SrReF6 (space group Fm-3m) by r2SCAN (remark: other calculations of this phase find no net moment) -> total magnetic moment 3.00 μB per formula unit
K2GeO2F2 (space group I4/mmm) by r2SCAN+rVV10 -> total magnetic moment 0.00 μB per formula unit
CsCuSe4 (space group P212121) by r2SCAN+rVV10 -> total magnetic moment 0.00 μB per formula unit
RbBC4N4 (space group I4_1/a) by r2SCAN+rVV10 -> total magnetic moment 0.00 μB per formula unit